DFT results

compound & space group & system & functional & remark & result \\
\hline
strontium lead hafnium sulfide (SrPbHf2S6) & Imm2, #44 & - & DFT-PBEsol & doubtful & mean electronic relative permittivity 10.39; long-wavelength refractive index (mean over directions) 3.223 \\
hafnium indium antimonide (Hf6InSb) & Pm-3, #200 & - & DFT-r2SCAN & - & volume 21.5 Å³ per atom \\
intermetallic LaMg3Ni2 & C2/m, #12 & - & DFT-r2SCAN & - & absorption of a small sphere in water (400 to 700 nm) 17 μm²/μm³; absorption of a small sphere in water (700 to 1350 nm) 5.3 μm²/μm³ \\
copper nickel fluoride (Cu2NiF5) & Cmcm, #63 & (001) face, Cu termination above F & DFT-r2SCAN & - & outer atoms move out from slab middle (Cu) -0.68 Å \\
scandium aluminum nitride (ScAl2N3) & I-4m2, #119 & - & DFT-PBEsol & - & lowest optical phonon at the zone centre (negative if imaginary) 208.8 cm⁻¹; mean electronic relative permittivity 5.564; long-wavelength refractive index (mean over directions) 2.359; birefringence (extraordinary less ordinary index) 0.034 \\
strontium calcium bromide (SrCa2Br6) & C2/m, #12 & - & r2SCAN+rVV10 & - & energy above hull 25 meV/atom; cohesive energy 4.01 eV/atom; density 3.55 g/cm³ \\
intermetallic ZnAl3 & Cmmm, #65 & - & DFT-HSE06 & - & computed band gap 0.00 eV \\
LaRh3C & Pm-3m & - & DFT-r2SCAN & - & states at the Fermi level 0.17 per eV per atom \\
sodium calcium lead chloride (Na2CaPbCl8) & P2/m, #10 & - & DFT-HSE06 & - & computed band gap 1.80 eV \\
Ag3Sn2Si3P6 & I-43m & Ge on P's site, in the growth that favours it most & r2SCAN with HSE06 band edges & - & formation energy with Fermi level at valence band top (charge 0) 0.15 eV; formation energy with Fermi level at valence band top (charge -1) 0.18 eV \\
strontium aluminum hydride (SrAlH5) & Pbcm, #57 & 300 K & DFT-r2SCAN & - & cubic forces at classical thermal displacements percent of harmonic 20; four phonon percent of heat carrying phonons scattering 9; tunnelling percent of conductivity 6 \\
Sc6AsTe3Se2 & C2/m & - & DFT-r2SCAN & - & plasma frequency 2.77 eV; rms Fermi velocity 3.68 ×10⁵ m/s; resistivity times mean free path 25.3 ×10⁻¹⁶ Ω m²; lowest plasma frequency 1.85 eV; highest plasma frequency 3.14 eV; resistivity times mean free path along best axis 20.1 ×10⁻¹⁶ Ω m² \\
intermetallic Ti4Mo5 & C2/m, #12 & - & DFT-r2SCAN & - & bulk modulus 185 GPa \\
bixbyite-type Ti2O3 & - & - & r2SCAN+U & - & gain of a spin spiral over the lowest collinear order 0.0 meV per magnetic atom; twist of the spin spiral 0 ° per nm; angle from collinear of the spiral's nearest spins that turn 0.00 ° \\
lead cadmium tin selenide (PbCdSn2Se4) & Imma, #74 & - & mBEEF & doubtful: it includes the strain energy of another functional's geometry & energy of formation -0.39 eV per atom \\
NbCuAl2 & P4/mmm & - & DFT-r2SCAN & - & energy of formation -0.39 eV per atom \\
lead tin tantalum oxide (Pb4Sn2Ta2O13) & Imm2, #44 & - & DFT-r2SCAN & - & energy above hull 0.0 meV/atom; cohesive energy 5.48 eV/atom; density 9.04 g/cm³; formation energy with spin-orbit coupling -2.058 eV/atom \\
lithium neptunium tin chloride (Li2NpSnCl8) & P-1, #2 & - & r2SCAN+rVV10 & - & mean electron mass 36.00 electron masses \\
RbFe12Si16O48 & C2 & - & r2SCAN+U+rVV10 & - & density 3.42 g/cm³; energy above competing phases 31 meV/atom \\
Ba3As2S8 & R-3m, #166 & - & DFT-HSE06 & - & computed band gap 1.91 eV \\
MgIn2S2Te2 & C2, #5 & - & DFT-HSE06 & - & computed band gap 1.93 eV \\
rubidium sodium sulfide (RbNaS) & P4/nmm, #129 & Ba at the Rb position & DFT-HSE06 & further charges may be stable & transition level above valence band (+1/0) 3.39 eV; transition level below conduction band (+1/0) 0.08 eV \\
intermetallic LuTi2Ga4 & I4/mmm, #139 & - & PET-OMAD-S (machine-learned potential) & - & lowest optical phonon at the zone centre (negative if imaginary) 63.46 cm⁻¹ \\
MnGaSn2S5 & Cmc21 & - & DFT-HSE06 & - & computed layer band gap 1.29 eV \\
Cd6Zn2SSe7 & P3m1, #156 & - & DFT-PBEsol & - & computed widest gap near the Fermi level 0.574 eV; computed gap between filled and empty levels 0.574 eV \\
Cs6WAs4 & P63mc & - & r2SCAN+rVV10 & - & energy above hull 0.0 meV/atom; cohesive energy 2.87 eV/atom; density 4.69 g/cm³; formation energy with spin-orbit coupling -0.571 eV/atom \\
calcium tantalum platinum silicide (Ca2TaPt3Si4) & P-4m2, #115 & - & DFT-r2SCAN & - & resistivity times mean free path along worst axis 90.9 ×10⁻¹⁶ Ω m² \\
barium rhodium palladium germanide (Ba2RhPd3Ge4) & P-4m2, #115 & - & DFT-r2SCAN & - & mean Bader charge (Ba) 1.28 e; mean Bader charge (Rh) -0.57 e; mean Bader charge (Pd) -0.65 e; mean Bader charge (Ge) -0.01 e \\
intermetallic TiTaCu & P4/nmm, #129 & - & DFT-PBEsol & - & energy of formation -0.08 eV per atom \\
melt-quenched amorphous Fe84P16 (at.%) & - & - & DFT-r2SCAN & a learned potential made the glass & harmonic heat capacity (100 K) 0.244 J/(g K); harmonic heat capacity (150 K) 0.338 J/(g K); harmonic heat capacity (200 K) 0.389 J/(g K); harmonic heat capacity (250 K) 0.418 J/(g K); harmonic heat capacity (300 K) 0.435 J/(g K); harmonic heat capacity (400 K) 0.454 J/(g K) \\
potassium silver tantalum sulfide (K2AgTaS4) & Fddd, #70 & mobile electrons & HSE06+SOC & - & Seebeck coefficient at 900 K (doping 1e+18 per cm³) -771 μV/K; Seebeck coefficient at 900 K (doping 1e+19 per cm³) -572 μV/K; Seebeck coefficient at 900 K (doping 1e+20 per cm³) -374 μV/K; Seebeck coefficient at 900 K (doping 1e+21 per cm³) -176 μV/K \\
LuMnInSe3 & Cmcm & - & r2SCAN+rVV10 & - & net moment 0.00 μB per atom \\